{"formula": "SrPdCu4", "sg": "P-6m2", "xc": "DFT-r2SCAN", "E_hull [meV atom⁻¹]": 10, "energy of cohesion [eV atom⁻¹]": 3.77, "D(E_F) [per eV per atom]": 0.27, "γ_bare [mJ/(mol K²)]": 3.84, "mass density [g/cc]": 7.66}
{"formula": "Cu9Al4 (Cu → Pd substitution at 8 of 36 Cu sites)", "xc": "DFT-r2SCAN", "volumetric change from elements to compound [%]": -3.70, "energy of formation ΔE_f [eV/atom]": -0.367, "energy above competing phases [eV/atom]": 0.045}
{"formula": "cubic F12Fr4Hg3Rb", "sg": "Im-3m, no. 229", "xc": "DFT-r2SCAN", "C_V at 50 K [J/(mol K)]": 246, "C_V at 100 K [J/(mol K)]": 368, "C_V at 200 K [J/(mol K)]": 448, "C_V at 298 K [J/(mol K)]": 472, "C_V at 600 K [J/(mol K)]": 492, "C_V at 1000 K [J/(mol K)]": 496}
{"formula": "monoclinic Ir2La6Rh", "sg": "C2/c, no. 15", "xc": "DFT-r2SCAN", "E_hull [meV atom⁻¹]": 29, "energy of cohesion [eV atom⁻¹]": 5.44, "D(E_F) [per eV per atom]": 0.75, "γ_bare [mJ/(mol K²)]": 15.84, "mass density [g/cc]": 7.34, "heat of formation with spin-orbit effects included [eV atom⁻¹]": -0.614}
{"formula": "V2P5", "sg": "Pnma", "xc": "DFT-r2SCAN", "E_hull [meV atom⁻¹]": 63, "energy of cohesion [eV atom⁻¹]": 4.27, "D(E_F) [per eV per atom]": 0.39, "γ_bare [mJ/(mol K²)]": 6.51, "mass density [g/cc]": 4.37}
{"formula": "tetragonal Mg4Pd2Sr", "sg": "P42/mnm, no. 136", "xc": "DFT-r2SCAN", "E_hull [meV atom⁻¹]": 5, "energy of cohesion [eV atom⁻¹]": 2.88, "D(E_F) [per eV per atom]": 0.46, "γ_bare [mJ/(mol K²)]": 7.63, "mass density [g/cc]": 4.31}
{"formula": "tetragonal AlPdZr2 (110) surface", "sg": "P4/mmm, no. 123", "case": "4.2 Å slab", "xc": "PBEsol+DMFT", "coefficient of the T-linear term in the electronic heat capacity [mJ/(mol K²)]": 13.748}
{"formula": "orthorhombic Ba2O7Sb2", "sg": "Imma, no. 74", "xc": "DFT-r2SCAN", "C_V at 50 K [J/(mol K)]": 43, "C_V at 100 K [J/(mol K)]": 99, "C_V at 200 K [J/(mol K)]": 178, "C_V at 298 K [J/(mol K)]": 218, "C_V at 600 K [J/(mol K)]": 257, "C_V at 1000 K [J/(mol K)]": 267}